First-principles data

| Crystal | Symmetry | Method | Remark | Result |
|---|---|---|---|---|
| NaCuZrS3 | Cmcm | r2SCAN + SOC | The undoped crystal's own electrons and holes change the coefficient by 10 μV/K or more up to 10¹⁸ per cm³ at 600 K and up to 10¹⁹ at 900 K, and the second set's often at heavier doping and lower temperature too. Those values hang on the gap, and on giving electrons and holes the same relaxation time. r2SCAN usually makes a gap too narrow. HSE06 gives these bands a gap of 1.40 eV | intrinsic charge-carrier density (n_i, 600 K) 8.6e+16 cm^-3; intrinsic charge-carrier density (n_i, 900 K) 2e+18 cm^-3 |
| CoIn3 | P42/mnm | r2SCAN + SOC | The undoped crystal's own electrons and holes change the coefficient by 10 μV/K or more up to 10²¹ per cm³ at 300 K, up to 10²¹ at 600 K and up to 10²¹ at 900 K, and the second set's often at heavier doping and lower temperature too. Those values, of which some even have their sign reversed, hang on the overlap, and on giving electrons and holes the same relaxation time | intrinsic charge-carrier density (n_i, 300 K) 8e+20 cm^-3; intrinsic charge-carrier density (n_i, 600 K) 9e+20 cm^-3; intrinsic charge-carrier density (n_i, 900 K) 1.1e+21 cm^-3 |
| S2Zr | No. 186 | HSE06 + SOC | - | intrinsic charge-carrier density (n_i, 900 K) 6.5e+15 cm^-3 |
| Ba2HfS6Zr | No. 225 | HSE06 + SOC | - | intrinsic charge-carrier density (n_i, 600 K) 6e+14 cm^-3; intrinsic charge-carrier density (n_i, 900 K) 7.1e+16 cm^-3 |
| Ge2Sb2Te5 | Cm | HSE06 + SOC | - | intrinsic charge-carrier density (n_i, 300 K) 2.2e+19 cm^-3; intrinsic charge-carrier density (n_i, 600 K) 4.8e+19 cm^-3; intrinsic charge-carrier density (n_i, 900 K) 9.6e+19 cm^-3 |
| Bi3O5 | No. 2 | r2SCAN + SOC | The undoped crystal's own electrons and holes change the coefficient by 10 μV/K or more up to 10¹⁸ per cm³ at 900 K, and the second set's often at heavier doping and lower temperature too. Those values hang on the gap, and on giving electrons and holes the same relaxation time. r2SCAN usually makes a gap too narrow. HSE06 gives these bands a gap of 2.10 eV | intrinsic charge-carrier density (n_i, 900 K) 8.1e+16 cm^-3 |
| CdHgSe2 | No. 156 | HSE06 + SOC | - | intrinsic charge-carrier density (n_i, 300 K) 2.4e+14 cm^-3; intrinsic charge-carrier density (n_i, 600 K) 7.8e+16 cm^-3; intrinsic charge-carrier density (n_i, 900 K) 7.4e+17 cm^-3 |
| In2S3Si | No. 2 | HSE06 + SOC | - | intrinsic charge-carrier density (n_i, 600 K) 3.4e+15 cm^-3; intrinsic charge-carrier density (n_i, 900 K) 1.7e+17 cm^-3 |